Computed values

Formula & Space group & Case & Functional & Result \\
\hline
CoCuO$_{2}$ delafossite & - & temperature: 300, grain: 20 & Boltzmann equation in PET-MAD, on a structure that the potential relaxed and DFT didn't & coherence (tunnelling) conductivity normalised to total κ$_{L}$ at 300 K (BTE, MLIP force constants) 0.0 %; four-phonon scattering rate normalized to the total rate for heat-carrying phonons at 300 K (BTE with MLP force constants) 11 %; mean free path above which phonons carry half of the heat at 300 K (Boltzmann transport, machine-learned potential) 135.0 nm; orientationally averaged lattice thermal conductivity κ$_{lat}$ with grain-boundary scattering (d = 20 nm, T = 300 K, ML potential, BTE) 18.45 W m⁻¹ K⁻¹ \\
K$_2$BaSnTe$_4$ & I$\bar{4}$2m & temperature: 300 & Boltzmann equation in PET-OMAD, on a structure that the potential relaxed and DFT didn't & coherence (tunnelling) conductivity normalised to total κ$_{L}$ at 300 K (BTE, MLIP force constants) 22 %; four-phonon scattering rate normalized to the total rate for heat-carrying phonons at 300 K (BTE with MLP force constants) 20 %; mean free path above which phonons carry half of the heat at 300 K (Boltzmann transport, machine-learned potential) 4.2 nm \\
GaZn$_{2}$CuS$_{4}$ & Pmn2$_{1}$, no. 31 & temperature: 300 & Boltzmann equation in PET-MAD, on a structure that the potential relaxed and DFT didn't & coherence (tunnelling) conductivity normalised to total κ$_{L}$ at 300 K (BTE, MLIP force constants) 1 %; four-phonon scattering rate normalized to the total rate for heat-carrying phonons at 300 K (BTE with MLP force constants) 17 %; mean free path above which phonons carry half of the heat at 300 K (Boltzmann transport, machine-learned potential) 202.9 nm \\
OsSbP & Pmn21 & temperature: 300 & Boltzmann equation in PET-MAD, on a structure that the potential relaxed and DFT didn't & coherence (tunnelling) conductivity normalised to total κ$_{L}$ at 300 K (BTE, MLIP force constants) 0.0 %; four-phonon scattering rate normalized to the total rate for heat-carrying phonons at 300 K (BTE with MLP force constants) 6 %; mean free path above which phonons carry half of the heat at 300 K (Boltzmann transport, machine-learned potential) 105.2 nm \\